NiLiNa2H6 (#225), under 9 GPa
functional: PBEsol+DMFT
Sommerfeld parameter γ: 6.01 mJ/(mol K²)

(110) PdNb surface (#123), 5.9 Å thick
functional: PBEsol+DMFT
Sommerfeld parameter γ: 4.852 mJ/(mol K²)

AuAg2Pd4 (#71)
functional: PBEsol+DMFT
Sommerfeld parameter γ: 8.750 mJ/(mol K²)

Pt4RhNi3 (#139)
functional: PBEsol+DMFT
Sommerfeld parameter γ: 63.112 mJ/(mol K²)